DFT results

| crystal | space group | theory | remark | result |
|---|---|---|---|---|
| VCrFe | P4/nmm | LAK | doubtful; other calculations of this phase find no net moment | magnetic moment 1.57 μB/formula unit |
| Ga4Cr3Mn | P4/mmm | vdW-DF-cx+SOC | another spin order may be lower | net magnetic moment 9.54 μB/formula unit |
| FeAg2SiS4 | Fmm2 | hybrid DFT (HSE06) | - | total magnetic moment 0.00 μB per formula unit |
| Mo2CoKO8 | C2/m | PBE+U | another spin order may be lower | total magnetic moment per formula unit 4.00 μB |
| MnIr2Zn | P4/mmm | LDA (VWN) | not the ground state; doubtful | net magnetic moment 0.00 μB per formula unit |
| Hf4Y4N9 | Immm | DFT (r2SCAN) | - | net magnetisation 0.00 μB per formula unit |
| Ni4Pd3Fe | I4/mmm | WC | another spin order may be lower | magnetic moment 6.52 μB per formula unit |
| NbAcO3 | Imma | DFT (PBEsol) | - | total spin moment per formula unit 0.00 μB |
| Al3Re4 | P4/nmm | DFT (r2SCAN) | - | magnetic moment 0.00 μB per formula unit |
| KMgNiF6 | P42/mmc | r²SCAN+U | - | magnetic moment 0.00 μB/formula unit |
| Cd3Mg3Te2Se4 | P-4m2 | r²SCAN+rVV10 | - | total spin moment per formula unit 0.00 μB |
| NaRuBiSbO6 | R3 | DFT (PBEsol) | another spin order may be lower | net moment m per formula unit 1.0 Bohr magnetons |